At the r2SCAN level, ZrPdSb in No. 62 shows a volume of the conventional unit cell of 236.6 Å³, a number of formula units Z of 4 and a volume per atom of 19.71 Å³.

According to r2SCAN, Pd8AsS7 in No. 1 has a volume of the conventional unit cell (Z = 1) of 281.9 Å³.

At the HSE12 level, NaPb2GaO4 in No. 121 shows a volume of the conventional unit cell of 279.6 Å³ and a number of atoms in the cell of 16.

According to r2SCAN, lithium iron nitride in No. 1 has a volume of the conventional unit cell (18 atoms) of 164.7 Å³.